m-hafnium oxide, (F(O)–V(Hf)) defect complex
functional: PBE0
remark: the host may rearrange around F_O–v_Hf(+1); the host may rearrange around v_Hf(0)
pairing energy (isolated defects minus complex) for F(O)¹⁺ + V(Hf)⁰ → (F(O)-V(Hf))¹⁺: 0.19 eV

monoclinic Ag₄TeO₅ (C2/c)
functional: HSE
calculated band gap: 1.00 eV

monoclinic ordered ZrSe₀.₅S₁.₅ (C2/m)
functional: r2SCAN+rVV10
single-crystal elastic constant C11: 40.3 GPa
single-crystal elastic constant C12: 18.3 GPa
single-crystal elastic constant C13: 40.8 GPa
single-crystal elastic constant C22: 131 GPa
single-crystal elastic constant C23: 18.9 GPa
single-crystal elastic constant C33: 57.8 GPa

rhombohedral Cr₃AlZn₂Se₈ (R-3m)
functional: r2SCAN shifted to the HSE06 gap
refractive index n (λ → ∞): 2.91
ε_inf: 8.44
optical constant n at 589 nm: 3.42
optical birefringence (λ → ∞): 0.021
birefringence value (Δn) at λ = 589 nm: 0.017
E_onset (direct absorption, α = 1/μm): 2.26 eV

monoclinic ZrRhTe₂ (P2₁/c)
functional: r2SCAN+rVV10
plasma energy: 1.73 eV
rms band velocity at the Fermi level: 2.07 ×10⁵ m/s
product of electrical resistivity ρ and carrier mean free path λ: 36.3 ×10⁻¹⁶ Ω m²
minimum unscreened plasma frequency: 1.29 eV
max. plasma freq.: 1.97 eV
figure of merit ρλ along the optimal transport axis: 28.8 ×10⁻¹⁶ Ω m²

monoclinic Ce₃KS₆ (P2₁/m)
functional: r2SCAN+rVV10
calculated band gap: 0.00 eV

monoclinic Zn₂MgSe₃ (Cc)
functional: r²SCAN
rms atomic displacement of magnesium per Cartesian direction at 0 K: 0.060 angstrom
rms atomic displacement of zinc per Cartesian direction at 0 K: 0.049 angstrom
rms atomic displacement of selenium per Cartesian direction at 0 K: 0.043 angstrom

monoclinic TiNaRb₂Cl₆ (C2/m)
functional: r2SCAN+U+rVV10
conduction-band effective mass along b: 3.8 m_e

monoclinic PuAgK₂Cl₈ (P2/m)
functional: r2SCAN+rVV10
calculated lowest direct bandgap: 0.62 eV

RhBi on GaN (0001)
functional: r2SCAN with HSE06 band edges
remark: this method failed its lab check
n-type Schottky barrier: 0.66 eV
p-type Schottky barrier: 2.50 eV

Sr2LaRuO6 (P21/c)
functional: r2SCAN shifted to the HSE06 gap
calculated onset–gap separation (E_onset − E_gap): 0.44 eV
E_onset (direct absorption, α = 10/μm): 3.12 eV
direct optical absorption coefficient α at λ = 589 nm: 0.00 per μm
theoretical maximum power conversion efficiency of a 0.5 μm thick solar cell from direct absorption: 4.4 %

tetragonal zinc bromide (ZnBr₂) (I4₁/acd), point defect In(Zn)
functional: r2SCAN+rVV10 with HSE06 band edges
number of unpaired spins in charge state +1: 0.00
number of unpaired spins in charge state 0: 1
number of unpaired spins in charge state -1: 0.00